formula & space group & method & result \\
\hline
NbVCo2Sb2 & I-42d & PBE & cell volume V 415.0 Å³; number of formula units Z 4 \\
Hg2Cd4S2Te3Se & Cm & PBEsol & cell volume V (24 atoms) 722.0 Å³; volume per atom 30.08 Å³ \\